Calculated properties

Q: What does a dielectric-dependent hybrid + spin-orbit coupling give for LaGaO3/SrHf0.25Ge0.75O3 on LaAlO3(001)?
A: The valence band offset of LaGaO3 with respect to SrHf0.25Ge0.75O3 is 0.337 eV, the calculated E_g(LaGaO3) is 5.348 eV and the calculated E_g(SrHf0.25Ge0.75O3) is 4.978 eV.

Q: What does a dielectric-dependent hybrid + spin-orbit coupling give for a PbTiO3/NaSb0.5Ta0.5O3 heterostructure on a (001) LaAl0.5Ga0.5O3 substrate?
A: The valence band offset of PbTiO3 with respect to NaSb0.5Ta0.5O3 is 2.04 eV, the calculated E_g(PbTiO3) is 2.24 eV and the calculated E_g(NaSb0.5Ta0.5O3) is 5.53 eV.

Task: estimate the HSE06 + spin-orbit coupling result for In0.125Ga0.875N/GaN on In0.125Ga0.875N(0001) (remark: this method failed a lab check: barrier for holes).
Answer: valence band offset of In0.125Ga0.875N with respect to GaN 0.060 eV

Q: What does HSE06 + spin-orbit coupling give for a GaAs/Ge0.96875Si0.03125 heterostructure on a (110) Ge substrate?
A: The valence band offset of GaAs with respect to Ge0.96875Si0.03125 is -0.567 eV, the calculated E_g(GaAs) is 1.306 eV and the calculated E_g(Ge0.96875Si0.03125) is 0.724 eV.

Q: What does HSE06 + spin-orbit coupling give for an Al0.875In0.125N/Ga0.4375Al0.5625N heterostructure on a (0001) AlN substrate (remark: this method failed a lab check: barrier for holes)?
A: The valence band offset of Al0.875In0.125N with respect to Ga0.4375Al0.5625N is -0.032 eV.

Q: What does HSE06 + spin-orbit coupling give for a Ga0.5625Al0.4375N/Ga0.875Al0.125N heterostructure on a (0001) AlN substrate (remark: this method failed a lab check: barrier for holes)?
A: The valence band offset of Ga0.5625Al0.4375N with respect to Ga0.875Al0.125N is -0.295 eV.

Task: estimate the HSE06 + spin-orbit coupling result for Mg0.125Zn0.875O/ZnO on GaN(0001) (remark: this method failed a lab check: barrier for holes).
Answer: valence band offset of Mg0.125Zn0.875O with respect to ZnO -0.106 eV

Task: estimate the HSE06 + spin-orbit coupling result for a Zn0.375Cd0.625S0.1875Se0.8125/GaAs0.0625P0.3125Sb0.625 heterostructure on a (110) InP substrate.
Answer: valence band offset of Zn0.375Cd0.625S0.1875Se0.8125 with respect to GaAs0.0625P0.3125Sb0.625 -1.369 eV, calculated E_g(Zn0.375Cd0.625S0.1875Se0.8125) 1.742 eV and calculated E_g(GaAs0.0625P0.3125Sb0.625) 0.837 eV

Task: estimate the HSE06 + spin-orbit coupling result for a Zn0.5Hg0.5S/GaAs heterostructure on a (110) GaAs substrate.
Answer: valence band offset of Zn0.5Hg0.5S with respect to GaAs -1.025 eV, calculated E_g(Zn0.5Hg0.5S) 1.574 eV and calculated E_g(GaAs) 1.304 eV

Task: estimate the a dielectric-dependent hybrid + spin-orbit coupling result for a β-Ga1.75Al0.25O3/β-Al0.25In0.25Ga1.5O3 heterostructure on a (−201) β-Ga1.75Al0.25O3 substrate (remark: this method failed a lab check: barrier for holes).
Answer: valence band offset of β-Ga1.75Al0.25O3 with respect to β-Al0.25In0.25Ga1.5O3 -0.117 eV

Task: estimate the HSE06 + spin-orbit coupling result for a Ga0.625In0.375P/ZnTe0.1875Se0.8125 heterostructure on a (110) GaAs substrate.
Answer: valence band offset of Ga0.625In0.375P with respect to ZnTe0.1875Se0.8125 0.116 eV, calculated E_g(Ga0.625In0.375P) 1.93 eV and calculated E_g(ZnTe0.1875Se0.8125) 2.02 eV

Task: estimate the a dielectric-dependent hybrid + spin-orbit coupling result for Ba0.5Pb0.5TiO3/Sr0.5Ca0.5Zr0.25Sn0.75O3 on Ba0.5Pb0.5TiO3(001).
Answer: valence band offset of Ba0.5Pb0.5TiO3 with respect to Sr0.5Ca0.5Zr0.25Sn0.75O3 1.605 eV, calculated E_g(Ba0.5Pb0.5TiO3) 2.553 eV and calculated E_g(Sr0.5Ca0.5Zr0.25Sn0.75O3) 5.686 eV

Q: What does a dielectric-dependent hybrid + spin-orbit coupling give for a Ca0.5Sr0.5SnO3/SrTi0.5Sn0.5O3 heterostructure on a (001) SrTi0.5Sn0.5O3 substrate?
A: The valence band offset of Ca0.5Sr0.5SnO3 with respect to SrTi0.5Sn0.5O3 is -0.415 eV, the calculated E_g(Ca0.5Sr0.5SnO3) is 4.731 eV and the calculated E_g(SrTi0.5Sn0.5O3) is 5.251 eV.

Task: estimate the a dielectric-dependent hybrid + spin-orbit coupling result for SrTiO3/LaGaO3 on LaGaO3(001).
Answer: valence band offset of SrTiO3 with respect to LaGaO3 0.342 eV, calculated E_g(SrTiO3) 3.46 eV and calculated E_g(LaGaO3) 5.82 eV

Q: What does HSE06 + spin-orbit coupling give for a Zn0.875Cd0.125O/ZnO heterostructure on a (0001) GaN substrate (remark: this method failed a lab check: barrier for holes)?
A: The valence band offset of Zn0.875Cd0.125O with respect to ZnO is 0.0503 eV.

Task: estimate the a dielectric-dependent hybrid + spin-orbit coupling result for β-Ga2O3/β-Al0.5In0.25Ga1.25O3 on β-Ga2O3(−201) (remark: this method failed a lab check: barrier for holes).
Answer: valence band offset of β-Ga2O3 with respect to β-Al0.5In0.25Ga1.25O3 -0.148 eV

Q: What does a dielectric-dependent hybrid + spin-orbit coupling give for a SrHfO3/Sr0.5Ca0.5Zr0.25Ti0.75O3 heterostructure on a (001) KTaO3 substrate?
A: The valence band offset of SrHfO3 with respect to Sr0.5Ca0.5Zr0.25Ti0.75O3 is -0.462 eV, the calculated E_g(SrHfO3) is 6.31 eV and the calculated E_g(Sr0.5Ca0.5Zr0.25Ti0.75O3) is 3.84 eV.

Q: What does a dielectric-dependent hybrid + spin-orbit coupling give for an AgTaO3/LaScO3 heterostructure on a (001) PrScO3 substrate?
A: The valence band offset of AgTaO3 with respect to LaScO3 is 0.697 eV, the calculated E_g(AgTaO3) is 3.173 eV and the calculated E_g(LaScO3) is 6.182 eV.

Task: estimate the a dielectric-dependent hybrid + spin-orbit coupling result for a Sr0.5Ba0.5HfO3/KTaO3 heterostructure on a (001) SrHf0.5Sn0.5O3 substrate.
Answer: valence band offset of Sr0.5Ba0.5HfO3 with respect to KTaO3 -0.360 eV, calculated E_g(Sr0.5Ba0.5HfO3) 6.008 eV and calculated E_g(KTaO3) 3.614 eV

Task: estimate the HSE06 + spin-orbit coupling result for GaAs/MgS on GaAs(110).
Answer: valence band offset of GaAs with respect to MgS 2.69 eV, calculated E_g(GaAs) 1.30 eV and calculated E_g(MgS) 4.53 eV

Q: What does a dielectric-dependent hybrid + spin-orbit coupling give for a Sr0.5Ba0.5TiO3/SrHfO3 heterostructure on a (001) LaAl0.25In0.75O3 substrate?
A: The valence band offset of Sr0.5Ba0.5TiO3 with respect to SrHfO3 is 0.935 eV, the calculated E_g(Sr0.5Ba0.5TiO3) is 3.150 eV and the calculated E_g(SrHfO3) is 6.388 eV.

Task: estimate the a dielectric-dependent hybrid + spin-orbit coupling result for a LaInO3/YLuO3 heterostructure on a (001) BaSn0.5Ti0.5O3 substrate.
Answer: valence band offset of LaInO3 with respect to YLuO3 -0.145 eV, calculated E_g(LaInO3) 4.87 eV and calculated E_g(YLuO3) 6.36 eV

Task: estimate the a dielectric-dependent hybrid + spin-orbit coupling result for a BaZrO3/BiScO3 heterostructure on a (001) LaInO3 substrate.
Answer: valence band offset of BaZrO3 with respect to BiScO3 -0.821 eV, calculated E_g(BaZrO3) 5.27 eV and calculated E_g(BiScO3) 3.42 eV

Q: What does HSE06 + spin-orbit coupling give for ZnO/Mg0.1875Zn0.8125O on GaN(0001) (remark: this method failed a lab check: barrier for holes)?
A: The valence band offset of ZnO with respect to Mg0.1875Zn0.8125O is 0.137 eV.